Simulation summary

Task: estimate the r2SCAN with HSE06 band edges result for N_Se in kesterite Ag2ZnSiSe4 (in the growth that favours it most).
Answer: formation energy with Fermi level in mid gap 2.59 eV

Q: What does r2SCAN+rVV10 give for LaIn2AlSe6 (C2/c)?
A: The field gradient Vzz (La) is -13.3 ×10²¹ V/m², the field gradient's asymmetry (La) is 0.57, the quadrupole coupling size (La) is 66.4 MHz, the highest NQR line (La) is 13.7 MHz, the field gradient Vzz (In) is -8.95 ×10²¹ V/m² and the field gradient's asymmetry (In) is 0.50.

Task: estimate the r2SCAN with spin–orbit coupling result for AgAsOSe (P21).
Answer: valence spin splitting 14 meV, valence spin splitting coefficient α 0.14 eV Å, conduction spin splitting 7 meV and conduction spin splitting coefficient α 0.17 eV Å

Task: estimate the r²SCAN result for Ag2 Sb1 Se4 Y1 (P2/m, No. 10).
Answer: elastic constant (C46) -3.0 GPa

Q: What does r2SCAN+rVV10 with HSE06 band edges give for Be on B's site in h-BN (P63/mmc) (remark: further charges may be stable)?
A: The unpaired electrons (charge 0) is 1 and the unpaired electrons (charge -1) is 0.00.

Q: What does r2SCAN+U shifted to the HSE06 gap give for F6 Mg1 Ni1 Pb1 (P-31c, No. 163)?
A: The refractive index at 589 nm (across c) is 1.59 and the refractive index at 589 nm (along c) is 1.60.

Q: What does r2SCAN with HSE06 band edges give for substitutional vanadium on the germanium site in Ag2 Ge1 S3 (Cmc2_1, No. 36) (in the growth that favours it most)?
A: The formation energy with Fermi level in mid gap is 0.34 eV.

Task: estimate the r2SCAN+rVV10 result for SrAg2PbBr6 (R-3).
Answer: energy above hull 52 meV/atom, cohesive energy 3.19 eV/atom, density 5.16 g/cm³ and formation energy with spin-orbit coupling -1.135 eV/atom